Computed values

Within r²SCAN, AgAuZn2 (Fm-3m) is found to have a ρ_calc of 11.66 g/cm3, an E_hull (compound itself excluded from the hull) of -5 meV/atom, a cohesion energy of 2.47 eV/atom and a density of states at the Fermi level of 0.23 per eV per atom. Within r²SCAN, Co₇Ni (Im3̄m) is found to have a ρ_calc of 8.94 g/cm3, an E_hull (compound itself excluded from the hull) of 19 meV/atom, a cohesion energy of 4.71 eV/atom and a density of states at the Fermi level of 0.83 per eV per atom. Ni₂O₂(OH) (C2/m) was studied in r²SCAN+U, where its ρ_calc equals 5.20 g/cm3 and its E_hull (compound itself excluded from the hull) equals 1 meV/atom. Within optB86b-vdW, TlCaI3 (Cmcm) is found to have a ρ_calc of 5.34 g/cm3 and an E_hull (compound itself excluded from the hull) of -1 meV/atom. NiCoMn₂O₆ (R3) was studied in r²SCAN+U, where its ρ_calc equals 5.61 g/cm3 and its E_hull (compound itself excluded from the hull) equals 1 meV/atom. YWC2 (Pnma) was studied in PBE, where its ρ_calc equals 9.43 g/cm3, its E_hull (compound itself excluded from the hull) equals -17 meV/atom, its cohesion energy equals 7.37 eV/atom and its density of states at the Fermi level equals 0.31 per eV per atom. Within r²SCAN+U, K₂Mn₅O₁₀ (C2/m) is found to have a ρ_calc of 4.36 g/cm3. Within r²SCAN, RuInGa2 (Pmn21) is found to have a ρ_calc of 7.69 g/cm3, an E_hull (compound itself excluded from the hull) of 12 meV/atom and a cohesion energy of 3.93 eV/atom. copper disulfide (Pnnm) was studied in r²SCAN, where its ρ_calc equals 4.32 g/cm3, its E_hull (compound itself excluded from the hull) equals 7 meV/atom, its cohesion energy equals 3.46 eV/atom and its density of states at the Fermi level equals 0.42 per eV per atom. As measured, CuS2 (pyrite type, Pa-3) has a density of 4.24 g/cm³. ordered GeTe₀.₅Se₀.₅ (R3m) was studied in r²SCAN+rVV10, where its ρ_calc equals 5.59 g/cm3, its E_hull (compound itself excluded from the hull) equals 17 meV/atom and its cohesion energy equals 3.46 eV/atom. Within r²SCAN, CaB5As (P4mm) is found to have a ρ_calc of 3.04 g/cm3, an E_hull (compound itself excluded from the hull) of 476 meV/atom, a cohesion energy of 5.15 eV/atom and a density of states at the Fermi level of 0.20 per eV per atom. Os₃Ir₂Cu₃ (P6̄m2) was studied in r²SCAN, where its ρ_calc equals 17.78 g/cm3, its cohesion energy equals 6.25 eV/atom and its density of states at the Fermi level equals 0.678 per eV per atom. Within r²SCAN+U, LiMnFe2O4 (P-1) is found to have a ρ_calc of 4.94 g/cm3 and an E_hull (compound itself excluded from the hull) of 36 meV/atom. Within PBE, Lu3SnN (Pm-3m) is found to have a ρ_calc of 10.72 g/cm3, a cohesion energy of 5.17 eV/atom and a density of states at the Fermi level of 0.63 per eV per atom. CePt2Si2 (P4/nmm) was studied in PBEsol, where its ρ_calc equals 11.29 g/cm3 and its density of states at the Fermi level equals 0.69 per eV per atom. Within rev-vdW-DF2, K₂MgRuH₆ (P3̄m1) is found to have a ρ_calc of 2.38 g/cm3 and an E_hull (compound itself excluded from the hull) of -33 meV/atom. Within r²SCAN+U, MnPa₂O₆ (C2/c) is found to have a ρ_calc of 8.97 g/cm3. chromium monogermanide (C2/m) was studied in r²SCAN, where its ρ_calc equals 6.76 g/cm3, its cohesion energy equals 3.68 eV/atom and its density of states at the Fermi level equals 0.455 per eV per atom. CuZnP (F4̄3m) was studied in r²SCAN, where its ρ_calc equals 5.96 g/cm3, its E_hull (compound itself excluded from the hull) equals 71 meV/atom and its cohesion energy equals 3.06 eV/atom. IrNbO₂Cl₄ (Cm) was studied in r²SCAN+rVV10, where its ρ_calc equals 5.00 g/cm3 and its cohesion energy equals 4.62 eV/atom. Within r²SCAN+rVV10, half-Heusler ZrRhSb is found to have a ρ_calc of 8.48 g/cm3 and a cohesion energy of 6.00 eV/atom. BaP₃ (C2/m) was studied in r²SCAN+rVV10, where its ρ_calc equals 3.66 g/cm3, its E_hull (compound itself excluded from the hull) equals 75 meV/atom and its cohesion energy equals 3.99 eV/atom. Au5Sn (R32) was studied in r²SCAN, where its ρ_calc equals 16.58 g/cm3, its E_hull (compound itself excluded from the hull) equals 35 meV/atom and its density of states at the Fermi level equals 0.28 per eV per atom. In the lab, Au5Sn (R32) shows a density of 17.08 g/cm³ (ζ', hcp). Within PBE, Ce₂Co₃Ni (R3̄m) is found to have a ρ_calc of 9.61 g/cm3, an E_hull (compound itself excluded from the hull) of -7 meV/atom, a cohesion energy of 5.04 eV/atom and a density of states at the Fermi level of 0.90 per eV per atom. Within r²SCAN, BaCu (P63/mmc) is found to have a ρ_calc of 4.65 g/cm3, a cohesion energy of 3.01 eV/atom and a density of states at the Fermi level of 0.53 per eV per atom. Within r²SCAN, U₆Co₆Ni₃B₄ (P6/mmm) is found to have a ρ_calc of 13.51 g/cm3, a cohesion energy of 5.47 eV/atom and a density of states at the Fermi level of 0.734 per eV per atom. NiZn3 (Fm-3m) was studied in r²SCAN, where its ρ_calc equals 8.41 g/cm3, its cohesion energy equals 2.40 eV/atom and its density of states at the Fermi level equals 0.31 per eV per atom. Within r²SCAN, SrPdBi (Pnma) is found to have a ρ_calc of 8.43 g/cm3, an E_hull (compound itself excluded from the hull) of -22 meV/atom, a cohesion energy of 3.55 eV/atom and a density of states at the Fermi level of 0.57 per eV per atom. Ge₂SbTe₂ (Cm) was studied in r²SCAN+D4, where its ρ_calc equals 6.06 g/cm3 and its E_hull (compound itself excluded from the hull) equals 61 meV/atom. Rb₃Co₄O₈ (P1) was studied in r²SCAN+U, where its ρ_calc equals 4.02 g/cm3. Within r²SCAN, BaSn₂S₄ (Ama2) is found to have a ρ_calc of 4.09 g/cm3, an E_hull (compound itself excluded from the hull) of 23 meV/atom and a cohesion energy of 3.98 eV/atom. Within r²SCAN, BeB₂C₂ (Pmc2₁) is found to have a ρ_calc of 2.29 g/cm3 and a cohesion energy of 6.42 eV/atom.